Simulation summary

TiOBr (titanium(III) oxybromide) [Pmmn, no. 59], two-dimensional crystal, 1 layer thick / r²SCAN+rVV10 (remark: doubtful) / cleaving energy: 0.24 J/m^2
InScSe3 [P3m1, no. 156], two-dimensional crystal, 1 layer thick / PET-OMat-S+D3(BJ) (machine-learned potential) / cleaving energy: 0.45 J/m^2
graphite (carbon) [P63/mmc, no. 194], two-dimensional crystal, layer count 3 / optB88-vdW (remark: doubtful) / cleaving energy: 0.51 J/m^2
orthorhombic palladium disulfide [Pbca, no. 61], two-dimensional crystal, layer count 2 / rVV10 / cleaving energy: 0.51 J/m^2
SSeW [P-3m1, no. 164], two-dimensional crystal, layer count 3 / MACE-MPA-0+D3(BJ) (machine-learned potential) / cleaving energy: 0.56 J/m^2
1T-HfS2 [P-3m1], sheet, 2 layers / rev-vdW-DF2 / cleaving energy: 0.43 J/m^2
O4Pb3Sn [I4mm, no. 107], two-dimensional crystal, layer count 2 / r²SCAN+rVV10 / cleaving energy: 0.48 J/m^2
tolbachite (copper dichloride), two-dimensional crystal, 1 layer thick / r²SCAN+D3(BJ) (remark: doubtful: the reference from which the result counts may be unsound) / cleaving energy: -0.10 J/m^2